Computed values

formula	symmetry	functional	result
Al1 B1 N2	No. 189	rev-vdW-DF2	unit-cell volume (12 atoms) 133.4 Å³; volume per atom 11.12 Å³
Co1 Pd1	No. 123	r2SCAN+rVV10	unit-cell volume 26.03 Å³; number of formula units Z 1; volume per atom 13.02 Å³
Na1 Se2 V1	No. 166	GGA-PBEsol	unit-cell volume (hexagonal axes, Z = 3) 243.0 Å³; volume per atom 20.25 Å³
Fe1 Pd1	No. 166	EAM (force field)	unit-cell volume (hexagonal axes) 79.69 Å³; number of atoms in the cell 6
Co3 Li4 Mn1 O16 P4	No. 6	r2SCAN+U	unit-cell volume (28 atoms) 288.1 Å³
Cu1 O8 W2 Y1	No. 2	HSE	unit-cell volume (12 atoms) 156.0 Å³
As2 Ge1 S2 Te2	No. 44	GGA-PBE	unit-cell volume 359.2 Å³; number of atoms in the cell 14
Co1 Ni3 Si4	No. 6	r²SCAN	unit-cell volume (8 atoms) 94.32 Å³
Al5 As7 Ga2	No. 160	LDA	unit-cell volume (hexagonal axes) 939.9 Å³; number of atoms in the cell 42
O4 Pt1 Ru1	No. 65	r2SCAN+SOC	unit-cell volume 128.0 Å³; number of formula units Z 2; volume per atom 10.67 Å³
Cd1 Pb2 S1 Se1 Te1	No. 8	GGA-PBEsol	unit-cell volume (Z = 4) 645.6 Å³
As1 Rb1 S1 Zn2	No. 119	PBE+D3(BJ)+U	unit-cell volume 260.3 Å³; number of formula units Z 2